We ran r2SCAN+rVV10 on C10H16ClNO4 (No. 11) and found that its electron effective mass m* is 2.80 m_e.
When Si on Zn's site in chalcopyrite ZnSiAs2 (I-42d) is calculated with HSE06, the ε(2+/+) − Ev is 1.10 eV, the Ec − ε(2+/+) is 0.66 eV, the ε(+/0) − Ev is 1.28 eV and the Ec − ε(+/0) is 0.48 eV.
We ran r2SCAN on Zr3NiAs2 (Pnma) and found that its magnetic moment per atom is 0.0 μB per atom.
When HfFePd6 (P4/mmm) (on the lattice of HfTiPd6) is calculated with HSE03, the spin polarization near EF is -11.94 % and the largest single-site spin moment (m_max) is 3.905 μB.
When the point defect P(S) in AgScS2 (No. 164) is calculated with HSE06, the ε(+/0) − Ev is 0.16 eV, the Ec − ε(+/0) is 1.77 eV, the ε(0/−) − Ev is 0.40 eV and the Ec − ε(0/−) is 1.54 eV.
We ran r2SCAN+rVV10 with HSE06 band edges on ζ-Fe2N-type W2C(010)/polar orthorhombic ZrO2(110) (remark: this method failed a lab check: a barrier's change between two metals on one substrate) and found that its Ec − EF at the interface is 1.28 eV and its EF − Ev at the interface is 4.23 eV.
When MgSn2Bi2 (No. 36) is calculated with LDA (remark: doubtful: it includes the strain energy of another functional's geometry), the ΔHf is 0.0 eV/atom.
When PbMn2O6 (P-31m) is calculated with r2SCAN+U, the G-modulus is 90 GPa and the modulus of elasticity is 233 GPa.
We ran r2SCAN on a (010)-oriented surface of Sr2CuGe2 (No. 12) (8.7 Å thick film) and found that its DOS within ~0.2 eV of EF is 0.562 states/eV per atom.
When BiCuOS (No. 129) is calculated with r2SCAN, the ⟨q_Bader⟩(Bi) is 1.82 e, the ⟨q_Bader⟩(Cu) is 0.47 e, the ⟨q_Bader⟩(O) is -1.24 e and the ⟨q_Bader⟩(S) is -1.05 e.
We ran r2SCAN on the 99Ru nuclear gamma resonance (NGR) spectrum of CaMnRuO6 (No. 149) and found that its δIS (Ru, rel. to Ru metal) is 0.28 mm/s, its Mössbauer quadrupole coupling of ruthenium is -0.05 mm/s, its EFG Vzz (Ru) is -0.60 ×10²¹ V/m² and its EFG asymmetry parameter η at the Ru site is 0.00.
When Ni2CrS4 (No. 74) is calculated with r2SCAN+rVV10, the magnetic moment per atom is 0.3 μB per atom.